Computed values

CsK2AgO2 (No. 139) was studied in r²SCAN, where its volume of the unit cell (Z = 2) equals 286.1 Å³.
CdZnSSe (P3m1) was studied in GGA-PBE, where its unit cell volume equals 98.55 Å³, its number of formula units Z equals 1 and its volume per atom equals 24.64 Å³.
Within r²SCAN, SnC (No. 187) is found to have a volume of the unit cell (2 atoms) of 28.82 Å³.
Within GGA-PBEsol, Y3Au2Pd3 (No. 189) is found to have a unit cell volume (8 atoms) of 163.3 Å³.
RbVCl3 (P63/mmc) was studied in r²SCAN, where its unit cell volume (10 atoms) equals 258.1 Å³.
InBi2 (P6/mmm) was studied in r²SCAN, where its unit cell volume equals 93.91 Å³ and its number of formula units Z equals 1.
SnSiS4 (No. 82) was studied in GGA-PBE, where its unit cell volume equals 320.2 Å³, its number of formula units Z equals 2 and its volume per atom equals 26.69 Å³.
Within rev-vdW-DF2, Hf3Ti2Se7Te3 (No. 156) is found to have a unit cell volume (15 atoms) of 378.0 Å³ and a volume per atom of 25.20 Å³.
anti-Ruddlesden-Popper Sr4P2O (No. 139) was studied in r²SCAN, where its conventional cell volume (14 atoms) equals 369.2 Å³.
Ru3NiSi8 (No. 65) was studied in DFT-LDA, where its conventional cell volume equals 340.3 Å³ and its number of formula units Z equals 2.
Hf5MnSn3 (P63/mcm) was studied in r²SCAN, where its cell volume V equals 368.5 Å³ and its number of formula units Z equals 2.
SrSb2 (No. 11) was studied in r²SCAN, where its cell volume V equals 196.0 Å³ and its number of formula units Z equals 2.
Au4CuSn3 (No. 25) was studied in r²SCAN, where its cell volume (8 atoms) equals 171.0 Å³.
Within r²SCAN, Li3PS4 (Pna21) is found to have a cell volume (32 atoms) of 650.6 Å³ and a volume per atom of 20.33 Å³.
Within r²SCAN, Sr2Lu2AgAuS6 (Amm2) is found to have a unit cell volume (24 atoms) of 536.6 Å³.
Re4Os3B3 (P63mc) was studied in r²SCAN, where its cell volume V (20 atoms) equals 236.0 Å³.